Computed values

crystal, symmetry, functional, theoretical lowest direct bandgap [eV], hole effective mass (harmonic mean over directions) [m_0]
BeOsSi, I4mm, hybrid DFT (HSE06), 2.407, 0.295